Calculated properties

[r2SCAN+rVV10] triclinic C20H6F10N2 in P-1, No. 2: bulk modulus = 16 GPa
[PBEsol+U] HfZrRh2As2 in P-4m2: bulk modulus = 167 GPa
[PET-MAD-S 1.6 (machine-learned potential)] cubic CsRbV2P4 in F-43m, No. 216: bulk modulus = 48 GPa
[DFT-PBEsol] tetragonal Ir2PtNi in I-4m2, No. 119: bulk modulus = 326 GPa
[r2SCAN+rVV10] triclinic ZnCN3H6I3 in P1, No. 1: bulk modulus = 13 GPa
[r2SCAN+rVV10] C4H8F2O6Pb2S2 in C2/c: bulk modulus = 41 GPa
[DFT-r2SCAN] rhombohedral UHf3C4 in R-3m, No. 166: bulk modulus = 226 GPa
[DFT-HSE06] trigonal YLaAl2Si2 in P-3m1, No. 164: bulk modulus = 84 GPa
[DFT-r2SCAN] tetragonal ZrRhAg2 in I4/mmm, No. 139: bulk modulus = 153 GPa
[DFT-r2SCAN] Zr6GaBi2 in P-62m: bulk modulus = 108 GPa
[PET-OMat-S (machine-learned potential)] Na2Al2SeS3 in P1: bulk modulus = 15 GPa
[PET-OMat-S (machine-learned potential)] cubic Be4CoAl in F-43m, No. 216: bulk modulus = 147 GPa
[DFT-r2SCAN] NbW2Al in Immm: bulk modulus = 222 GPa
[r2SCAN+rVV10] rhombohedral Cs2Ba4Zn5Sn29 in R3, No. 146: bulk modulus = 43 GPa
[MACE-MPA-0 (machine-learned potential)] monoclinic ScCoBC in Pm, No. 6, Pm order with 100% unlike pairs: bulk modulus = 155 GPa
[DFT-r2SCAN] trigonal Ba3Sn2SbO9 in P-3m1, No. 164: bulk modulus = 151 GPa
[r2SCAN+U] monoclinic Li7V5O12 in C2/m, No. 12: bulk modulus = 121 GPa
[vdW-DF2] rhombohedral Be2SiO4 in R-3, No. 148: bulk modulus = 172 GPa; vs experiment: bulk modulus 208.6 GPa (phenakite, 298 K)
[DFT-r2SCAN] NbRuAu in Cmcm: bulk modulus = 206 GPa
[DFT-r2SCAN] SrLaNi2P2 in P-3m1: bulk modulus = 96 GPa
[DFT-r2SCAN] cubic CuAl2S4 in Fd-3m, No. 227: bulk modulus = 94 GPa
[DFT-r2SCAN] Mg6PdSb2 in P-62m: bulk modulus = 53 GPa
[DFT-r2SCAN] Hf3Ru4Sn in Pmmm: bulk modulus = 211 GPa
[DFT-r2SCAN] orthorhombic Ag2BiO3 in Pnn2, No. 34: bulk modulus = 108 GPa